First-principles data

crystal; symmetry; functional; result
Ti3WN2; Imm2; r2SCAN meta-GGA; "cell volume 149.0 Å³; number of formula units Z 2"
Cu₂BiPrO₂Se₂; P4mm; r2SCAN meta-GGA; "cell volume 140.6 Å³; number of formula units Z 1"
Ag₂Cu₃Pd₂; Cm; EAM (force field); "cell volume (Z = 2) 201.2 Å³; volume per atom 14.37 Å³"
YScIn2N4; P2/m; MACE-MPA-0 (machine-learned potential); cell volume (Z = 1) 104.6 Å³
SnTa₂HfSe₈; P2/m; r2SCAN+rVV10; "cell volume (Z = 1) 296.2 Å³; volume per atom 24.68 Å³"
DyFe2B2; Fddd; r2SCAN meta-GGA; cell volume (40 atoms) 489.6 Å³
Cd3HgSe3S; Pm; DFT (PBE); "cell volume 231.3 Å³; number of formula units Z 1; volume per atom 28.91 Å³"
ZnSrBaTeO₆; F4̄3m; MACE-MPA-0 (machine-learned potential); "cell volume 548.6 Å³; number of atoms in the cell 40"
C₂H₄N₄; Cc; PET-MAD-S 1.6+D3(BJ) (machine-learned potential); cell volume (40 atoms) 384.3 Å³
CoScP; Pnma; r2SCAN meta-GGA; "cell volume 164.2 Å³; number of atoms in the cell 12; volume per atom 13.68 Å³"
Ga₂SiTe; P3̄m1; r2SCAN+rVV10; "cell volume 204.2 Å³; number of formula units Z 2"
Mg3Cd3S4Te2; P3m1; DFT (PBEsol); cell volume (12 atoms) 321.8 Å³
AlGaInP₃; P3m1; DFT (PBEsol); "cell volume (Z = 1) 131.5 Å³; volume per atom 21.92 Å³"
InGa₂AsSb₂; I4̄m2; DFT (PBEsol); "cell volume 274.5 Å³; number of atoms in the cell 12"
BiPCl; C2/m; r2SCAN+rVV10; "cell volume 318.5 Å³; number of formula units Z 4"
scandium orthoaluminate (ScAlO₃); R3c; DFT (PBEsol); "cell volume (hexagonal axes) 290.8 Å³; number of formula units Z 6"
Ba2CuAgSb2; P-6m2; PET-MAD-S 1.6 (machine-learned potential); "cell volume 183.7 Å³; number of formula units Z 1"
BiMgBaH; P4/nmm; DFT (PBEsol); cell volume (Z = 2) 202.7 Å³
Sn₅Ga₁₂SiO₃₀; Amm2; r2SCANh; cell volume (96 atoms) 1111 Å³
CoIr3Ni2Si3; P3m1; r2SCAN meta-GGA; "cell volume (9 atoms) 123.0 Å³; volume per atom 13.67 Å³"
BiInK₂; I4₁cd; r2SCAN meta-GGA; "cell volume 2541 Å³; number of formula units Z 16; volume per atom 39.70 Å³"
YPd2Ge2; I4/mmm; DFT (PBEsol); "cell volume 178.1 Å³; number of formula units Z 2"
ordered Na₀.₅Li₀.₅Ge₂N₃; Cm; DFT (PBE); "cell volume 290.6 Å³; number of atoms in the cell 24"
Ti₄CN₂; I4/mmm; SG4; "cell volume 150.7 Å³; number of formula units Z 2; volume per atom 10.77 Å³"
FeLa₄Sb₂Se₁₀; Pbcm; PBE+U; "cell volume 1762 Å³; number of atoms in the cell 68"
KCa2Nb3O10; P21/m; r2SCAN meta-GGA; cell volume (Z = 4) 882.6 Å³
Hf₂ThO₆; C2/m; MACE-MPA-0 (machine-learned potential); cell volume (18 atoms) 268.6 Å³
ordered In₀.₇₅Ga₀.₂₅Te₀.₂₅S₀.₇₅; Pm; optB88-vdW; cell volume (8 atoms) 208.8 Å³
GaInSe₂; P6₃mc; DFT-LDA; "cell volume 205.1 Å³; number of formula units Z 2"
Al₂CuNi; R3m; MACE-MPA-0 (machine-learned potential); cell volume (hexagonal axes, Z = 3) 162.4 Å³
Cs2LiSbBr6; Fm-3m; WC; cell volume (40 atoms) 1343 Å³
Sn₃Se₂I₂; C2/m; r2SCAN meta-GGA; cell volume (14 atoms) 505.8 Å³